Simulation summary

crystal & symmetry & functional & remark & result \\
\hline
Fe$_{8}$TiO$_{14}$ & #146 & r2SCAN+U & - & unit-cell volume (hexagonal axes) 2132 Å³; number of formula units Z 9; volume per atom 10.30 Å³ \\
LiYTiO$_{4}$ & #57 & r2SCAN meta-GGA & - & unit-cell volume (Z = 4) 318.6 Å³ \\
In6PSb5 & C222 & optPBE-vdW & - & unit-cell volume 842.0 Å³; number of formula units Z 2 \\
B2 TiOs & Pm-3m & MS2 & - & unit-cell volume (2 atoms) 28.90 Å³; volume per atom 14.45 Å³ \\
NaGaO2 & R-3m & r2SCAN meta-GGA & - & unit-cell volume (hexagonal axes) 123.2 Å³; number of atoms in the cell 12 \\
CoMn$_{5}$N$_{4}$ & #123 & r2SCAN meta-GGA & - & unit-cell volume 102.9 Å³; number of atoms in the cell 10 \\
Cu$_{4}$CrBr$_{7}$ & #216 & r2SCAN+U & - & unit-cell volume (48 atoms) 1317 Å³; volume per atom 27.44 Å³ \\
Co$_{3}$Fe & #221 & r2SCAN meta-GGA & - & unit-cell volume (Z = 1) 44.20 Å³ \\
MoPt$_{3}$ & #123 & BEEF-vdW & - & unit-cell volume 62.95 Å³; number of atoms in the cell 4; volume per atom 15.74 Å³ \\
CoNiSb$_{6}$ & #12 & DFT (PBE) & - & unit-cell volume (32 atoms) 774.0 Å³ \\
RuAu$_{7}$ & #225 & PET-OMat-S (machine-learned potential) & - & unit-cell volume 557.2 Å³; number of atoms in the cell 32 \\
Pd$_{2}$Bi$_{3}$ & #194 & r2SCAN meta-GGA & - & unit-cell volume (10 atoms) 248.1 Å³; volume per atom 24.81 Å³ \\
ordered Sr$_{0.75}$Ca$_{0.25}$O & #221 & r2SCAN+D4 & - & unit-cell volume (8 atoms) 130.4 Å³; volume per atom 16.30 Å³ \\
Y$_{3}$Ir$_{2}$PtSn$_{3}$ & #189 & r2SCAN meta-GGA & - & unit-cell volume 191.2 Å³; number of atoms in the cell 9 \\
BiRuTaO$_{7}$ & #186 & r2SCAN+rVV10 & - & unit-cell volume (Z = 2) 280.0 Å³; volume per atom 14.00 Å³ \\
BaLaTiN$_{3}$ & #15 & r2SCAN meta-GGA & - & unit-cell volume (Z = 8) 844.3 Å³ \\
V$_{2}$MoC$_{2}$ & #36 & r2SCAN meta-GGA & - & unit-cell volume (20 atoms) 205.7 Å³ \\
MoPd$_{4}$Ag & #47 & EAM (force field) & - & unit-cell volume 93.59 Å³; number of formula units Z 1 \\
MgFeGe & #129 & r2SCAN meta-GGA & - & unit-cell volume 96.12 Å³; number of atoms in the cell 6 \\
ZrNbSiN & #160 & MACE-MPA-0 (machine-learned potential) & - & unit-cell volume (hexagonal axes, Z = 3) 178.1 Å³; volume per atom 14.84 Å³ \\
BaIn$_{2}$Sn$_{2}$ & #139 & r2SCAN meta-GGA & - & unit-cell volume (20 atoms) 638.0 Å³ \\
CuNiCl$_{3}$I & #1 & DFT (PBEsol) & not the ground state & unit-cell volume (6 atoms) 158.0 Å³; volume per atom 26.33 Å³ \\
hexagonal PdTe & - & vdW-DF-cx & - & unit-cell volume 84.99 Å³; number of formula units Z 2; volume per atom 21.25 Å³ \\
Be3Al2Th3O12 & Ia-3d & r2SCAN meta-GGA & - & unit-cell volume (Z = 8) 1733 Å³ \\
MgSiAsP & #9 & r2SCAN+rVV10 & - & unit-cell volume 350.6 Å³; number of atoms in the cell 16 \\
Hf$_{3}$Ru$_{2}$Ga & #123 & r2SCAN+SOC & - & unit-cell volume (Z = 1) 103.6 Å³ \\
B20 PtAl & P213 & DFT (PBE) & - & unit-cell volume (Z = 4) 118.5 Å³ \\
LiEr$_{2}$NS$_{2}$ & #164 & r2SCAN meta-GGA & - & unit-cell volume 104.2 Å³; number of atoms in the cell 6 \\
MgZnY4O8 & F-43m & r2SCAN meta-GGA & - & unit-cell volume 798.8 Å³; number of formula units Z 4 \\
In$_{3}$Ga$_{3}$Al$_{2}$Sb$_{8}$ & #160 & PET-OMAD-S (machine-learned potential) & - & unit-cell volume (hexagonal axes) 1484 Å³; number of formula units Z 3; volume per atom 30.91 Å³ \\
CsCoTiO$_{4}$ & #59 & r2SCAN+rVV10 & - & unit-cell volume (28 atoms) 400.4 Å³ \\
K2Au3Pb & Pmma & DFT-LDA & - & unit-cell volume (Z = 2) 320.6 Å³; volume per atom 26.72 Å³ \\